r²SCAN run on B18Nb4Pt5V6 (P-3m1) finished: unit cell volume = 320.4 Å³, number of formula units Z = 1, volume per atom = 9.710 Å³
HSE06+D3 run on Br3CrNa (Pnma) finished: unit cell volume = 486.4 Å³, number of formula units Z = 4
r2SCAN+U run on Cs3Ca2PuO6 (C2/m) finished: unit cell volume (Z = 2) = 447.4 Å³
r2SCAN+rVV10 run on Mg2Si (Fm-3m) finished: unit cell volume (Z = 4) = 253.3 Å³
r2SCAN+U run on F12K3Mn2Pd2 (P1) finished: unit cell volume = 288.2 Å³, number of atoms in the cell = 19
GGA-PBE run on CoCuNi2 (R3m) finished: unit cell volume (hexagonal axes) = 133.5 Å³, number of atoms in the cell = 12, volume per atom = 11.13 Å³
PET-OMAD-S (machine-learned potential) run on AlSb finished: unit cell volume (Z = 4) = 233.2 Å³
r2SCAN+U run on Fe4MgO16P4 (P-1) finished: unit cell volume = 284.2 Å³, number of atoms in the cell = 25, volume per atom = 11.37 Å³
r²SCAN run on Fe3NiS6 (R-3) (remark: doubtful) finished: unit cell volume (hexagonal axes, Z = 3) = 483.6 Å³
PET-MAD-S 1.6 (machine-learned potential) run on CdSSeZn (Pmc21) finished: unit cell volume (8 atoms) = 191.3 Å³
GGA-PBEsol run on Ge2Si2TaV (C2) finished: unit cell volume (12 atoms) = 172.3 Å³
optB86b-vdW run on rock-salt CTi (Fm-3m) finished: unit cell volume = 80.57 Å³, number of atoms in the cell = 8
HSE06 run on Ca2S2TeZn (Cmc21) finished: unit cell volume (Z = 4) = 729.8 Å³
GGA-PBE run on BaH3LiPd (P63/mmc) finished: unit cell volume = 179.6 Å³, number of atoms in the cell = 12, volume per atom = 14.97 Å³
GGA-PBEsol run on Ca4MgSe5 (R-3m) finished: unit cell volume (hexagonal axes, Z = 3) = 726.4 Å³
r2SCAN+rVV10 run on Ni7Si3 (C2/m) finished: unit cell volume (Z = 2) = 210.0 Å³
r²SCAN run on V3W2 (P42/mnm) finished: unit cell volume (30 atoms) = 435.0 Å³
PET-OMAD-S (machine-learned potential) run on spinel Na2O4W finished: unit cell volume = 761.7 Å³, number of atoms in the cell = 56, volume per atom = 13.60 Å³
Stillinger-Weber (force field) run on hexagonal diamond Si (P63/mmc) finished: unit cell volume = 80.09 Å³, number of atoms in the cell = 4, volume per atom = 20.02 Å³
r²SCAN run on F4GaHg (P-1) finished: unit cell volume = 183.1 Å³, number of formula units Z = 2
r²SCAN run on Nb5Os2W (P3121) finished: unit cell volume = 402.5 Å³, number of formula units Z = 3
r²SCAN run on Hf3Ni3SbAs3 (R3c) finished: unit cell volume (hexagonal axes) = 991.2 Å³, number of atoms in the cell = 60, volume per atom = 16.52 Å³
HSE06 run on BaTa2S6 (C2/m) finished: unit cell volume (Z = 2) = 485.2 Å³
r²SCAN run on Be2F8KLiNa2 (P-3m1) finished: unit cell volume = 156.1 Å³, number of formula units Z = 1, volume per atom = 11.15 Å³